First-principles data

[OFR2] tetragonal CePtSi (I41md, tetragonal), 1.5 GPa: reflectance at 589 nm = 56.01 %, optical constant n at 589 nm = 2.406, extinction coefficient k at 589 nm = 3.206, optical constant n at 193 nm = 1.519, extinction coefficient k at 193 nm = 1.901
[r2SCAN] AlB2-type HfB2: reflectance at 589 nm = 52.36 %, optical constant n at 589 nm = 3.575
[r2SCAN] orthorhombic Mg3YTe4 (Cmmm, orthorhombic), biaxial ε_∥ = +1%, (001) plane: reflectance at 589 nm = 18.95 %, optical constant n at 589 nm = 2.522, extinction coefficient k at 589 nm = 0.203, optical constant n at 193 nm = 1.404, extinction coefficient k at 193 nm = 2.357
[r2SCAN-L] normal spinel MgAl2O4, uniaxially strained by -1.5% along [111]: reflectance at 589 nm = 6.946 %, optical constant n at 589 nm = 1.716, extinction coefficient k at 589 nm = 0.000, optical constant n at 193 nm = 1.967, extinction coefficient k at 193 nm = 0.150; vs lab value: unstrained MgAl2O4 (spinel, Fd-3m): refractive index 1.72 (visible light)
[PBEsol] CsAgF4 (P4/mmm), on the lattice of CsCuF4: reflectance at 589 nm = 37.24 %, optical constant n at 589 nm = 0.629, extinction coefficient k at 589 nm = 1.165, optical constant n at 193 nm = 1.387, extinction coefficient k at 193 nm = 0.060
[r2SCAN-L] cubic BeZrIrAl (P-43m, cubic): reflectance at 589 nm = 46.97 %, optical constant n at 589 nm = 4.374, extinction coefficient k at 589 nm = 2.028, optical constant n at 193 nm = 1.672, extinction coefficient k at 193 nm = 2.730
[TASK] orthorhombic PtCu3 (Pmm2, orthorhombic), uniaxially strained by -3% along [010], zero transverse strain: reflectance at 589 nm = 61.41 %, optical constant n at 589 nm = 2.540, extinction coefficient k at 589 nm = 3.714, optical constant n at 193 nm = 1.428, extinction coefficient k at 193 nm = 1.673
[PBEsol] Sr3Sc2O7 (I4/mmm): reflectance at 589 nm = 1.487 %, optical constant n at 589 nm = 1.147, extinction coefficient k at 589 nm = 0.218, optical constant n at 193 nm = 2.359, extinction coefficient k at 193 nm = 0.964
[r2SCAN] monoclinic SrP3 (C2/m, monoclinic): reflectance at 589 nm = 33.18 %, optical constant n at 589 nm = 3.634, extinction coefficient k at 589 nm = 0.527, optical constant n at 193 nm = 2.065, extinction coefficient k at 193 nm = 2.299
[r2SCAN] cubic PrGaO3 (Pm-3m, cubic): reflectance at 589 nm = 14.47 %, optical constant n at 589 nm = 2.225, extinction coefficient k at 589 nm = 0.078, optical constant n at 193 nm = 2.591, extinction coefficient k at 193 nm = 0.704
[r2SCAN] orthorhombic Ag3GeS4 (Pmn21, orthorhombic), uniaxially strained by -2% along [001]: reflectance at 589 nm = 12.95 %, optical constant n at 589 nm = 2.107, extinction coefficient k at 589 nm = 0.167, optical constant n at 193 nm = 2.253, extinction coefficient k at 193 nm = 1.339